With EAM (force field), we obtain for CoCu$_6$ (C2/m, no. 12) a unit cell volume of 164.2 Å³, a number of atoms in the cell of 14 and a volume per atom of 11.73 Å³.

With DFT-r2SCAN, we obtain for LiRuS3 (R-3) a cell volume V (hexagonal axes) of 518.6 Å³ and a number of atoms in the cell of 30.

With vdW-DF-cx, we obtain for HgGaTe2 (I4/mcm) a unit cell volume (16 atoms) of 426.1 Å³ and a volume per atom of 26.63 Å³.

With DFT-PBEsol, we obtain for Ti25Mo5N29 (P4/m) a unit-cell volume of 558.7 Å³ and a number of atoms in the cell of 59.

Calculations on Sr$_4$Bi$_3$ (I$\bar{4}$3d, no. 220) with PET-OMAD-S (machine-learned potential) yield a unit cell volume of 1009 Å³ and a number of formula units Z of 4.

With DFT-PBEsol, we obtain for Nb5AlC2 (P-6m2) a volume of the unit cell of 117.2 Å³ and a number of formula units Z of 1.

Calculations on TiWO$_5$ (P4/n, no. 85) with r2SCAN+U+rVV10 yield a unit cell volume (14 atoms) of 180.9 Å³.

Calculations on Sn2NbTe6 (C2/m) with rev-vdW-DF2 yield a cell volume of 572.8 Å³ and a number of atoms in the cell of 18.

With DFT-PBEsol, we obtain for Y$_2$In$_2$BN$_5$ (R$\bar{3}$m, no. 166) a unit-cell volume (hexagonal axes, Z = 3) of 353.3 Å³.

Calculations on Ba$_3$LaTa$_3$O$_{12}$ (R3m, no. 160) with DFT-PBEsol yield a volume of the unit cell (hexagonal axes, Z = 3) of 785.5 Å³.

Calculations on Ga3Ge (Fm-3m) with vdW-DF-cx yield a unit cell volume of 308.2 Å³, a number of formula units Z of 4 and a volume per atom of 19.27 Å³.

With DFT-HSE06, we obtain for K3TaS4 (I-43m) a conventional cell volume of 477.8 Å³ and a number of formula units Z of 2.